1. triclinic Li3Al(BO3)2 in P-1, triclinic: r2SCAN meta-GGA shear modulus 43.2 GPa, modulus of elasticity 108 GPa, lateral contraction ratio ν 0.25, crystal density 2.41 g/cc, K 58.9 GPa, elastic anisotropy index Aᵁ 2.2 [experimental value: density 2.388 g/cm³ (calculated from X-ray cell, X-ray diffraction)]
2. monoclinic Th2Re2Si2C in C2/m, monoclinic: r2SCAN + SOC (remark: The undoped crystal's own electrons and holes change the coefficient by 10 μV/K or more up to 10²¹ per cm³ at 300 K, up to 10²¹ at 600 K and up to 10²¹ at 900 K, and the second set's often at heavier doping and lower temperature too. Those values, of which some even have their sign reversed, hang on the overlap, and on giving electrons and holes the same relaxation time. r2SCAN can close a real gap. HSE06 gives these bands no gap) intrinsic charge-carrier density (ni, 300 K) 5e+20 cm⁻³, intrinsic charge-carrier density (ni, 600 K) 6.7e+20 cm⁻³, intrinsic charge-carrier density (ni, 900 K) 9e+20 cm⁻³
3. tetragonal MnNi5Te (manganese nickel telluride) in P4/mmm, tetragonal: r2SCAN meta-GGA 11 component of the elastic stiffness tensor in Voigt notation 189 GPa, 12 component of the elastic stiffness tensor in Voigt notation 106 GPa, 13 component of the elastic stiffness tensor in Voigt notation 115 GPa, 33 component of the elastic stiffness tensor in Voigt notation 210 GPa, 44 component of the elastic stiffness tensor in Voigt notation 81.7 GPa, 66 component of the elastic stiffness tensor in Voigt notation 90.5 GPa
4. triclinic SiGeO4 in P1, triclinic, at p = 2 GPa: rigid-ion Morse (force field) (remark: without LO-TO splitting) highest Γ-point phonon frequency 1058 cm-1